Task: estimate the r²SCAN result for Cu3GaAl2Se6 in C2 (remark: signs depend on the cell's orientation).
Answer: d14 coefficient 0.5 pC/N, d16 coefficient -0.7 pC/N, d21 coefficient -0.1 pC/N, d22 coefficient 0.0 pC/N, d23 coefficient 0.1 pC/N and d25 coefficient 0.5 pC/N

Q: What does r²SCAN give for TaNbO5 in Cc (remark: signs depend on the cell's orientation)?
A: The d11 coefficient is -7.6 pC/N, the d12 coefficient is 0.2 pC/N, the d13 coefficient is -2.6 pC/N, the d15 coefficient is 29.1 pC/N, the d24 coefficient is 67.9 pC/N and the d26 coefficient is -33.5 pC/N.

Task: estimate the r²SCAN result for Mg2TiO4 in P4122 (remark: signs depend on the cell's orientation).
Answer: d14 coefficient -0.6 pC/N

Task: estimate the r2SCAN+rVV10 and r2SCAN result for CuIn3Se5 in P1 (remark: signs depend on the cell's orientation).
Answer: d21 coefficient -0.4 pC/N, d22 coefficient 0.2 pC/N, d23 coefficient 1.8 pC/N, d24 coefficient 1.1 pC/N, d25 coefficient 4.0 pC/N and d26 coefficient 5.9 pC/N

Task: estimate the r²SCAN result for Er3GaS6 in Cmc21 (remark: signs depend on the cell's orientation).
Answer: d15 coefficient 2.4 pC/N, d24 coefficient -0.4 pC/N, d31 coefficient -0.6 pC/N, d32 coefficient -1.9 pC/N and d33 coefficient 1.6 pC/N

Q: What does r2SCAN and PBEsol+U give for TlV5S8 in Cm (remark: signs depend on the cell's orientation)?
A: The d31 coefficient is 1.2 pC/N, the d32 coefficient is 0.3 pC/N, the d33 coefficient is -1.0 pC/N and the d35 coefficient is -3.4 pC/N.

Q: What does r²SCAN give for Tb3WO6(BO3) in P63 (remark: signs depend on the cell's orientation)?
A: The d14 coefficient is -3.8 pC/N, the d15 coefficient is 10.3 pC/N, the d31 coefficient is 0.6 pC/N and the d33 coefficient is 1.3 pC/N.

Q: What does r²SCAN give for LaTiNbO6 in C2 (remark: signs depend on the cell's orientation)?
A: The d34 coefficient is 1.9 pC/N and the d36 coefficient is 4.5 pC/N.

Q: What does r²SCAN give for Ag2HgGeS4 in Pc (remark: signs depend on the cell's orientation)?
A: The d31 coefficient is 0.2 pC/N, the d32 coefficient is -0.7 pC/N, the d33 coefficient is 0.4 pC/N and the d35 coefficient is 15.5 pC/N.

Task: estimate the r2SCAN+U+rVV10 and HSE06 result for (NH4)2VOF4 in Pna21 (remark: signs depend on the cell's orientation).
Answer: d15 coefficient 6.8 pC/N, d24 coefficient 9.7 pC/N, d31 coefficient -0.2 pC/N, d32 coefficient -0.5 pC/N and d33 coefficient 4.6 pC/N

Task: estimate the r2SCAN+rVV10 and r2SCAN result for MgGaAlTe2Se2 in P1 (remark: signs depend on the cell's orientation).
Answer: d21 coefficient 1.0 pC/N, d22 coefficient -1.6 pC/N, d23 coefficient 0.5 pC/N, d24 coefficient -0.7 pC/N, d25 coefficient 3.6 pC/N and d26 coefficient -0.3 pC/N

Task: estimate the r2SCAN+rVV10 and r2SCAN result for ZnIn2Te2Se2 in P1 (remark: signs depend on the cell's orientation).
Answer: d21 coefficient -0.8 pC/N, d22 coefficient 0.7 pC/N, d23 coefficient 0.1 pC/N, d24 coefficient 2.1 pC/N, d25 coefficient 5.7 pC/N and d26 coefficient -0.8 pC/N

Task: estimate the r2SCAN+rVV10 and r2SCAN result for ordered Ga0.75Al0.25Se in P63mc (remark: signs depend on the cell's orientation).
Answer: d15 coefficient -0.1 pC/N, d31 coefficient 0.4 pC/N and d33 coefficient -2.2 pC/N

Q: What does r2SCAN+rVV10 and r2SCAN give for MgInAlTe4 in I-4 (remark: signs depend on the cell's orientation)?
A: The d14 coefficient is 5.0 pC/N, the d15 coefficient is 0.9 pC/N, the d31 coefficient is -1.2 pC/N and the d36 coefficient is 6.7 pC/N.

Q: What does r2SCAN+U and HSE06 give for FeCrTeO6 in P42nm (remark: signs depend on the cell's orientation)?
A: The d15 coefficient is 2.0 pC/N, the d31 coefficient is 0.9 pC/N and the d33 coefficient is -1.2 pC/N.

Task: estimate the r²SCAN result for Sr4O(SeO3)Se2 in Pm (remark: signs depend on the cell's orientation).
Answer: d11 coefficient -3.7 pC/N, d12 coefficient 1.4 pC/N, d13 coefficient 0.0 pC/N, d15 coefficient 1.4 pC/N, d24 coefficient -5.7 pC/N and d26 coefficient 0.8 pC/N

Q: What does r²SCAN give for ZnGa2Se2S2 in P1 (remark: signs depend on the cell's orientation)?
A: The d31 coefficient is 0.0 pC/N, the d32 coefficient is 0.0 pC/N, the d33 coefficient is 0.0 pC/N, the d34 coefficient is 0.4 pC/N, the d35 coefficient is 0.8 pC/N and the d36 coefficient is -2.7 pC/N.

Task: estimate the r2SCAN+rVV10 and r2SCAN result for ordered YAgTe1.5S0.5 in Cm (remark: signs depend on the cell's orientation).
Answer: d11 coefficient 3.8 pC/N, d12 coefficient 0.6 pC/N, d13 coefficient -3.5 pC/N, d15 coefficient -4.6 pC/N, d24 coefficient -4.4 pC/N and d26 coefficient -6.2 pC/N

Q: What does r2SCAN+rVV10 and r2SCAN give for TeSe2 in C2 (remark: signs depend on the cell's orientation)?
A: The d34 coefficient is -0.7 pC/N and the d36 coefficient is 17.1 pC/N.

Task: estimate the r2SCAN+rVV10 and r2SCAN result for ZnGa2Te3Se in P1 (remark: signs depend on the cell's orientation).
Answer: d11 coefficient -0.7 pC/N, d12 coefficient 0.3 pC/N, d13 coefficient 0.2 pC/N, d14 coefficient -1.4 pC/N, d15 coefficient -2.1 pC/N and d16 coefficient 0.1 pC/N

Q: What does r2SCAN+rVV10 and r2SCAN give for CdSbP in C2 (remark: signs depend on the cell's orientation)?
A: The d36 coefficient is -4.1 pC/N.

Task: estimate the r²SCAN result for AgGeBO4 in I-4 (remark: signs depend on the cell's orientation).
Answer: d14 coefficient 0.7 pC/N, d15 coefficient -4.4 pC/N, d31 coefficient 1.7 pC/N and d36 coefficient -9.4 pC/N

Task: estimate the r²SCAN result for ZrTiSnO6 in P42nm (remark: signs depend on the cell's orientation).
Answer: d15 coefficient -2.0 pC/N, d31 coefficient -1.4 pC/N and d33 coefficient 0.4 pC/N

Q: What does r2SCAN+rVV10 and r2SCAN give for Cu2SiTe3 in Cc (remark: signs depend on the cell's orientation)?
A: The d11 coefficient is -0.3 pC/N, the d12 coefficient is 0.8 pC/N, the d13 coefficient is -0.4 pC/N, the d15 coefficient is -1.2 pC/N, the d24 coefficient is -0.5 pC/N and the d26 coefficient is 2.4 pC/N.

Q: What does r²SCAN give for SrBiO2(NO3) in Cm (remark: signs depend on the cell's orientation)?
A: The d11 coefficient is -1.1 pC/N, the d12 coefficient is 0.1 pC/N, the d13 coefficient is 1.5 pC/N, the d15 coefficient is 2.5 pC/N, the d24 coefficient is -1.5 pC/N and the d26 coefficient is -2.3 pC/N.

Q: What does r2SCAN+U give for BaNiTeO6 in P312 (remark: signs depend on the cell's orientation)?
A: The d14 coefficient is -7.5 pC/N and the d22 coefficient is -4.1 pC/N.

Q: What does r2SCAN+rVV10 and r2SCAN give for GaAl4Sb5 in Imm2 (remark: signs depend on the cell's orientation)?
A: The d15 coefficient is -2.7 pC/N, the d24 coefficient is 2.6 pC/N, the d31 coefficient is -1.3 pC/N, the d32 coefficient is 1.3 pC/N and the d33 coefficient is 0.0 pC/N.

Q: What does r²SCAN give for HfTi2Pt4Sb4 in I-42m (remark: signs depend on the cell's orientation)?
A: The d14 coefficient is -3.4 pC/N and the d36 coefficient is -2.2 pC/N.

Q: What does r²SCAN give for ordered Cd0.5Zn0.5S in P-4m2 (remark: signs depend on the cell's orientation)?
A: The d15 coefficient is -7.7 pC/N and the d31 coefficient is -2.6 pC/N.